Simulation summary

Calculations on monoclinic Ta2Au (space group C2/m, monoclinic) (in the V2Au lattice) with WC yield an electronic density of states near the Fermi level (within about 0.2 eV) of 0.717 states/eV per atom.

With HSE06, we obtain for rhombohedral NiMoO3 (space group R-3, rhombohedral) ((0001) plane strained biaxially by -2%) (remark: doubtful: the run may have ended in a false, metastable or unconverged electronic or spin state) an electronic density of states near the Fermi level (within about 0.2 eV) of 0.197 states/eV per atom, a spin polarization around the Fermi energy of 99.22 % and a maximum local spin moment of 1.640 μB.

Calculations on trigonal Co2AlSi2 (space group P-3m1, trigonal) (sheared by +2.25% between the [1-100] and [11-20] axes) with MS-B86bl yield an electronic density of states near the Fermi level (within about 0.2 eV) of 0.290 states/eV per atom.

Calculations on tetragonal Ta2Ir2Al (space group P4/mbm, tetragonal) (in the Ta2Co2Al lattice) with PBEsol yield an electronic density of states near the Fermi level (within about 0.2 eV) of 0.477 states/eV per atom.

With HISS, we obtain for monoclinic TaMo5 (space group C2/m, monoclinic) an electronic density of states near the Fermi level (within about 0.2 eV) of 0.345 states/eV per atom.

Calculations on tetragonal CaAgGa3 (space group I4mm, tetragonal) (in the BaAgGa3 lattice) with PBEsol yield an electronic density of states near the Fermi level (within about 0.2 eV) of 0.384 states/eV per atom.

With optB86b-vdW, we obtain for Ta3Au2 (space group I4/mmm) an electronic density of states near the Fermi level (within about 0.2 eV) of 0.627 states/eV per atom.

Calculations on orthorhombic SrZn2AlSi (space group Imm2, orthorhombic) with HSEsol yield an electronic density of states near the Fermi level (within about 0.2 eV) of 0.178 states/eV per atom, a Voigt–Reuss–Hill shear modulus of 54.25 GPa, a polycrystalline Young's modulus (Hill) of 128.6 GPa, a ν (Hill average) of 0.185, a longitudinal wave velocity of the polycrystalline aggregate of 5.456 km/s and a polycrystalline transverse sound velocity of 3.393 km/s.

Calculations on tetragonal Ti2Co (space group I4/mmm, tetragonal) with r2SCAN yield an electronic density of states near the Fermi level (within about 0.2 eV) of 0.736 states/eV per atom, an average band velocity magnitude at E_F of 3.541 10⁵ m/s, a spin polarization around the Fermi energy of -0.13 % and a maximum local spin moment of 1.115 μB.

Calculations on In4PN2Sb (space group Pm) with HSE06 yield an electronic density of states near the Fermi level (within about 0.2 eV) of 0.118 states/eV per atom.

With OFR2, we obtain for rhombohedral CaLa2RhO6 (space group R-3, rhombohedral) (remark: doubtful: the average over energy may be far from the value at the Fermi level itself, and can even change the other way) an electronic density of states near the Fermi level (within about 0.2 eV) of 0.522 states/eV per atom.

Calculations on Ti3Pb (space group I4/mmm) with WC yield an electronic density of states near the Fermi level (within about 0.2 eV) of 1.292 states/eV per atom and an average band velocity magnitude at E_F of 2.240 10⁵ m/s.

With vdW-DF-cx, we obtain for Sr2OsGa (space group R3m) an electronic density of states near the Fermi level (within about 0.2 eV) of 0.774 states/eV per atom.

Calculations on the orthorhombic titanium monosilicide (1 0 0) surface (space group Cmmm, orthorhombic) (16.2 Å thick layer) with r2SCAN (remark: doubtful) yield an electronic density of states near the Fermi level (within about 0.2 eV) of 0.549 states/eV per atom.

Calculations on the (100) surface of TaB (space group Cmcm) (8.2 Å film) with r2SCAN yield an electronic density of states near the Fermi level (within about 0.2 eV) of 0.560 states/eV per atom.

Calculations on monoclinic Si7C3 (space group Cm, monoclinic) with mTASK yield an electronic density of states near the Fermi level (within about 0.2 eV) of 0.096 states/eV per atom.

Calculations on MnFe2PdCo2 (space group P4mm) with HSEsol yield an electronic density of states near the Fermi level (within about 0.2 eV) of 0.290 states/eV per atom, a spin polarization around the Fermi energy of -27.31 % and a maximum local spin moment of 3.990 μB.

With r2SCAN+rVV10, we obtain for rhombohedral NiAuCu2 (space group R3m, rhombohedral) an electronic density of states near the Fermi level (within about 0.2 eV) of 0.531 states/eV per atom, an average band velocity magnitude at E_F of 5.575 10⁵ m/s, a spin polarization around the Fermi energy of -36.88 % and a maximum local spin moment of 0.456 μB.

With OFR2, we obtain for the cubic TiRhCoZn (1 1 0) surface (space group F-43m, cubic) (4.2 Å thick layer) an electronic density of states near the Fermi level (within about 0.2 eV) of 0.711 states/eV per atom.

Calculations on hexagonal Pd2Pb3 (space group P6_3/mmc, hexagonal) with MS0 yield an electronic density of states near the Fermi level (within about 0.2 eV) of 0.361 states/eV per atom.

Calculations on Sc4RuNi2Zn (space group R-3m) with PBEsol (remark: doubtful: the k-mesh, or the interpolation on it, may be too coarse) yield an electronic density of states near the Fermi level (within about 0.2 eV) of 0.599 states/eV per atom.

Calculations on tetragonal CoGa2 (space group P4/mmm, tetragonal) ((110) plane strained biaxially by +1%) with r2SCAN yield an electronic density of states near the Fermi level (within about 0.2 eV) of 0.512 states/eV per atom, an average band velocity magnitude at E_F of 5.503 10⁵ m/s, a free-carrier plasma energy averaged over all directions of 5.878 eV, a ρ_0λ averaged over transport directions of 9.462 10⁻¹⁶ Ω m², an energy difference ΔE with respect to the unstrained lattice of 2.208 meV per atom and an average in-plane stress (tensile positive) of 2.375 GPa.

Calculations on the orthorhombic Cu3SbTe4 (1 1 0) surface (space group Pmn2_1, orthorhombic) (11.1 Å thick layer) with BEEF-vdW yield an electronic density of states near the Fermi level (within about 0.2 eV) of 0.583 states/eV per atom.

With vdW-DF-cx, we obtain for L12 TaCo3 (space group Pm-3m, cubic) ((001) plane strained biaxially by +1.5%) an electronic density of states near the Fermi level (within about 0.2 eV) of 1.012 states/eV per atom, an average band velocity magnitude at E_F of 2.472 10⁵ m/s, an energy difference ΔE with respect to the unstrained lattice of 6.359 meV per atom and an average in-plane stress (tensile positive) of 5.743 GPa.